Simulation summary

| Formula | Symmetry | System | observed | Theory | Remark | Result |
|---|---|---|---|---|---|---|
| monoclinic ZnP₂ | - | neutral V_P defect, site 4e at 0.08 0.74 0.89, P-rich | - | DFT (r2SCAN) | - | defect formation energy without geometry optimisation 3.13 eV |
| MnPt₃O₈ | - | sheet | - | hybrid DFT (HSE06) | - | calculated largest energy gap near the Fermi level 2.891 eV; calculated occupied-unoccupied gap 2.891 eV; largest single-site spin moment (m_max) 2.902 μB |
| LiF(100) [Fm3̄m] deposited on Cu₃NbS₄(100) [P4̄3m] | - | - | - | r2SCAN+rVV10 with HSE06 band edges | - | VBO (LiF − Cu₃NbS₄) -4.23 eV; CBO (LiF − Cu₃NbS₄) 5.04 eV |
| LaAuO₃ | P2₁/m | (100) surface, 3.8 Å film | - | hybrid DFT (HSE06) | - | average nearest-neighbor distance 2.036 Å; film thickness (nucleus to nucleus) 2.163 Å; shortest interatomic distance 1.967 Å |
| ZrNb5C5 | C2/m | - | - | DFT (r2SCAN) | - | elastic tensor component C44 142 GPa; elastic tensor component C55 178 GPa; elastic tensor component C66 138 GPa; elastic tensor component C15 -24.1 GPa; elastic tensor component C25 -0.4 GPa; elastic tensor component C35 25.8 GPa |
| BiSb7Te12 | C2/m | - | - | r2SCAN+rVV10 | - | Bi a-axis RMS displacement at 298 K 0.123 Å; u_rms(Bi) along b at 298 K 0.120 Å; r.m.s. amplitude of thermal vibration of Bi along the c-axis at T = 298 K 0.140 Å; Sb a-axis RMS displacement at 298 K 0.124 Å; u_rms(Sb) along b at 298 K 0.121 Å; r.m.s. amplitude of thermal vibration of Sb along the c-axis at T = 298 K 0.147 Å |
| Y₂Ag₂Se₃S | Cm | at 2 GPa | - | DFT (r2SCAN) | without LO-TO splitting | highest optical phonon frequency at Γ 289 cm-1 |
| La₂YAl₂ | P4/mbm | - | - | DFT (r2SCAN) | - | ε″ (interband, 0.5 eV) 40; ε″ (interband, 0.75 eV) 56; ε″ (interband, 1 eV) 48; ε″ (interband, 1.25 eV) 31; ε″ (interband, 1.5 eV) 18; ε″ (interband, 2 eV) 13 |
| Sc2Co2Ge | C2/c | - | - | r2SCAN with spin–orbit coupling | - | μ_orb of Sc (spins ∥ b) -0.001 μB; μ_orb of Co (spins ∥ b) 0.044 μB |
| SrPo | Fm3̄m | - | density = 6.3 g/cm³ (halite type) | HSE06+D3 | - | calculated minimum direct energy gap 2.59 eV; calculated band-gap energy (incl. SOC) 1.22 eV; ρ_calc 6.55 g/cc; signed distance to the hull of all other phases (positive above) -366 meV per atom |
| ScIr₄CuGa₂ | P4/mmm | - | - | DFT (r2SCAN) | - | unscreened Drude plasma energy 4.46 eV; minimum Drude plasma frequency over polarization directions 4.38 eV; first (lowest) plasmon energy 20.04 eV; solar absorptance of an opaque sample 48 %; luminous transmittance T_lum for a 10 nm thin film 21 %; spectral extent of optical hyperbolicity 0.00 eV |
| ZnCr2TiO6 | R3 | - | - | r2SCAN+U | - | Zn 3d orbital occupancy per atom 9.9; band center ε_3d − E_VBM of occupied Zn states -5.08 eV; Cr 3d orbital occupancy per atom 4.1; band center ε_3d − E_VBM of occupied Cr states -2.32 eV; Ti 3d orbital occupancy per atom 1.9; band center ε_3d − E_VBM of occupied Ti states -4.08 eV |